Calculations on WVN [P3m1] with SOGGA yield a volume of the conventional unit cell (3 atoms) of 33.49 Å³.